Simulation summary

[PET-OMAD-S (machine-learned potential)] Zn2SnSiAs4 (space group I-42m), +1.6% biaxial strain in the (001) plane (remark: without LO-TO splitting): top optical phonon = 385 cm-1